monoclinic AlCaLiN2 (space group No. 14) / r2SCAN + SOC / valence-band spin splitting: 0.00 meV / valence-band linear Rashba/Dresselhaus spin-splitting coefficient: 0.00 eV Å / spin splitting of the conduction band: 0.00 meV / SOC-induced spin-splitting parameter α (conduction band): 0.00 eV Å